DFT (r2SCAN) run on Ca₃PCl₃ in No. 221 finished: volume of the conventional unit cell (Z = 1) = 183.4 Å³
DFT (LDA) run on Ni4GeSi3 in R3 finished: conventional cell volume (hexagonal axes) = 271.0 Å³, number of atoms in the cell = 24
MACE-MPA-0 (machine-learned potential) run on Cs₂PtI₆ in No. 225 finished: volume of the conventional unit cell (Z = 4) = 1655 Å³, volume per atom = 45.97 Å³
r2SCAN+rVV10 run on ZrNbCo₄Sn₂ in No. 123 finished: unit cell volume = 118.7 Å³, number of formula units Z = 1, volume per atom = 14.84 Å³